HSE06 hybrid DFT run on CdMgSSe (Pmc21, orthorhombic) finished: calculated band gap = 2.82 eV
r2SCAN meta-GGA run on VTiB2C (R-3m, rhombohedral) finished: density = 5.08 g/cm³, energy above competing phases = 35 meV/atom, cohesive energy = 6.75 eV/atom, states at Fermi level = 0.22 per eV per atom
r2SCAN+rVV10 run on C14H16CdN2O6 (P21/c, monoclinic) finished: electron effective mass = 17.00 m_e
HSE06 hybrid DFT run on bixbyite scandium oxide, V_Sc-mediated Fe_Sc diffusion, q = -3, unpaired electrons: 5 finished: migration barrier (in all three dimensions) = 2.40 eV, top of the highest hop in which the guest moves = 1.90 eV
DFT (PBEsol) run on Zr4N2O5 (I4cm, tetragonal) finished: electron effective mass = 0.81 m_e
r2SCAN+rVV10 run on HfBa2As3 (Cmcm, orthorhombic) finished: colour CIELAB (L*) = 63, colour CIELAB (a*) = 3, colour CIELAB (b*) = -2, colour CIELAB (C*) = 3
PET-MAD-S 1.6 (machine-learned potential) run on niobium monosulfide (NbS) (P-6m2, hexagonal), +2% (10-10) biaxial strain, out-of-plane dimension fixed finished: energy relative to the unstrained cell = 15.26 meV/atom, mean in-plane stress, positive in tension = 7.292 GPa
r2SCAN+rVV10 run on Mn2ZrTe4 (C2/m) finished: field gradient Vzz (Mn) = -1.60 ×10²¹ V/m², field gradient's asymmetry (Mn) = 0.54, quadrupole coupling size (Mn) = 12.8 MHz, highest NQR line (Mn) = 3.65 MHz, field gradient Vzz (Zr) = 3.29 ×10²¹ V/m², field gradient's asymmetry (Zr) = 0.40
DFT (PBEsol) run on InZnBa4 (P4/mmm, tetragonal) (remark: doubtful) finished: density of states within about 0.2 eV of the Fermi level = 0.773 states/eV per atom
r2SCAN meta-GGA run on TmAgSe2 (P212121) finished: volume = 24.1 Å³/atom
r2SCAN meta-GGA run on FeB (Cmcm) finished: lowest optical phonon at the zone centre (negative if imaginary) = 248.9 cm⁻¹
r2SCAN+U run on A-site ordered spinel Cr4GaLiO8 finished: calculated band gap = 2.94 eV
r2SCAN+U shifted to the HSE06 gap run on Li7MoO6 (P1) finished: refractive index at 589 nm (at 38° from b) = 1.99, refractive index at 589 nm (at 31° from a) = 2.05, refractive index at 589 nm (at 12° from c) = 2.11
r2SCAN meta-GGA run on PtMg5 (P-62m, hexagonal) finished: states at the Fermi level = 0.37 per eV per atom
r2SCAN+U run on Sr2ScNpO6 (P21/c) finished: quadrupole coupling size (Sc) = 2.81 MHz, highest NQR line (Sc) = 0.600 MHz
r2SCAN + spin-orbit coupling run on CdCu2SiTe2S2 (Fmm2, orthorhombic) (remark: The undoped crystal's own electrons and holes change the coefficient by 10 μV/K or more up to 10¹⁸ per cm³ at 600 K and up to 10¹⁹ at 900 K, and the second set's often at heavier doping and lower temperature too. Those values, of which some even have their sign reversed, hang on the gap, and on giving electrons and holes the same relaxation time. r2SCAN usually makes a gap too narrow. HSE06 gives these bands a gap of 1.14 eV) finished: undoped Seebeck coefficient (600 K) = -258 μV/K, undoped Seebeck coefficient (900 K) = -189 μV/K
r2SCAN meta-GGA run on Mo2RhPt6 (C2/m) finished: mean Bader basin volume (Mo) = 12.2 Å³, mean Bader basin volume (Rh) = 14.1 Å³, mean Bader basin volume (Pt) = 16.1 Å³
r2SCAN meta-GGA run on (011)-oriented Al6CoFe5 surface (P2/m, monoclinic), top layer Al, then Fe, Al and Co finished: work function = 4.14 eV
MN12-SX run on Hg3Be3SeTe5 (P3m1, trigonal), +2% strain along the [0001] axis, no transverse cell relaxation finished: calculated smallest direct gap = 0.242 eV
r2SCAN meta-GGA run on KC4N3 (P-1) finished: electron mass (at 23° from [10−1]) = 5.5 m_e, electron mass (at 19° from the normal to the ac plane) = 11 m_e, electron mass (at 25° from [101]) = 15 m_e
r2SCAN + spin-orbit coupling run on LiRbS (P4/nmm, tetragonal), valence-band holes finished: Seebeck coefficient at 900 K (doping 1e+18 per cm³) = 820 μV/K, Seebeck coefficient at 900 K (doping 1e+19 per cm³) = 622 μV/K, Seebeck coefficient at 900 K (doping 1e+20 per cm³) = 425 μV/K, Seebeck coefficient at 900 K (doping 1e+21 per cm³) = 237 μV/K
DFT (PBEsol) run on PbAgCs2F6 (Fm-3m, cubic) finished: calculated band gap = 0.00 eV
r2SCAN meta-GGA run on CoMnScB2 (I-4m2, tetragonal) finished: states at the Fermi level per eV per atom of its element (Sc 3d) = 0.40, states at the Fermi level per eV per atom of its element (Mn 3d) = 0.50, states at the Fermi level per eV per atom of its element (Co 3d) = 0.66, states at the Fermi level per eV per atom of its element (B 2p) = 0.20
DFT (PBEsol) run on MgSnSbAs (Cc) (remark: doubtful: the gap is so narrow that the bands may be inverted) finished: electron effective mass = 0.04 m_e